DFT results

Calculations on ScZr in Pmmn (temperature: 1200) with PET-MAD, by classical dynamics at 300 K yield a linear expansion coefficient α at 300 K from uMLIP molecular dynamics of 5.8 ppm/K.